DFT results

[DFT-PBEsol] Mo3Si [Fm-3m]: cell volume V = 231.5 Å³, number of atoms in the cell = 16
[hybrid DFT (HSE06)] YPd6Sb [P4/mmm]: cell volume V (Z = 1) = 132.7 Å³, volume per atom = 16.59 Å³
[DFT (r2SCAN)] W5Nb4La4O27 [P4/mmm]: cell volume V = 547.2 Å³, number of formula units Z = 1, volume per atom = 13.68 Å³
[DFT-PBEsol] LuLaO3 [P3m1]: cell volume V (15 atoms) = 214.1 Å³, volume per atom = 14.27 Å³
[DFT (r2SCAN)] AuCuTi [I4mm]: cell volume V (6 atoms) = 90.99 Å³, volume per atom = 15.16 Å³
[DFT (r2SCAN)] SnGaRh2Y [P4/nmm]: cell volume V (Z = 2) = 193.0 Å³
[DFT (LDA)] Al3B5As8 [Cm]: cell volume V = 542.1 Å³, number of atoms in the cell = 32
[DFT (r2SCAN)] Cd3Be2SSe4 [I-4m2]: cell volume V = 460.9 Å³, number of formula units Z = 2, volume per atom = 23.05 Å³
[DFT (r2SCAN)] ZrV2N3 [Immm]: cell volume V (12 atoms) = 122.9 Å³, volume per atom = 10.24 Å³
[DFT-PBEsol] Pd7Pt2 [P-62m]: cell volume V = 133.5 Å³, number of formula units Z = 1
[DFT (r2SCAN)] WSb2O7 [Pc]: cell volume V (Z = 2) = 254.4 Å³
[hybrid DFT (HSE06)] AuNaSb2 [Pna21]: cell volume V = 429.9 Å³, number of atoms in the cell = 16, volume per atom = 26.87 Å³
[DFT (r2SCAN)] ZnPtHfSc [P4mm]: cell volume V = 71.86 Å³, number of formula units Z = 1
[PET-MAD-S 1.6+D3(BJ) (machine-learned potential)] Sb4S2TeSe3 [Pm]: cell volume V = 273.4 Å³, number of formula units Z = 1
[hybrid DFT (HSE06)] Al2In2BAs2P3 [Cm]: cell volume V = 422.3 Å³, number of atoms in the cell = 20
[DFT (r2SCAN)] Mg2RaAs2 [P-3m1]: cell volume V = 140.8 Å³, number of atoms in the cell = 5
[DFT (r2SCAN)] TlBa2Li2 [C2/c]: cell volume V (Z = 4) = 720.6 Å³
[DFT (r2SCAN)] ScNaSSe [P3m1]: cell volume V (Z = 1) = 95.58 Å³
[PET-OMat-S (machine-learned potential)] CaScCuTe3 [P21/m]: cell volume V = 331.4 Å³, number of formula units Z = 2
[DFT-PBE] ZrLu3Se4 [Pm-3m]: cell volume V (Z = 1) = 176.4 Å³
[r²SCAN+rVV10] SbSBr [Pnma]: cell volume V (Z = 4) = 321.5 Å³, volume per atom = 26.79 Å³
[MS0] InMoNbC [P-3m1]: cell volume V = 120.4 Å³, number of formula units Z = 2, volume per atom = 15.05 Å³
[DFT-PBE] Ga4Rh6YLa [P6/mmm]: cell volume V (Z = 1) = 211.1 Å³, volume per atom = 17.59 Å³
[r²SCAN+D4] AlPBr5Cl3 [R3]: cell volume V (hexagonal axes, 30 atoms) = 1025 Å³, volume per atom = 34.18 Å³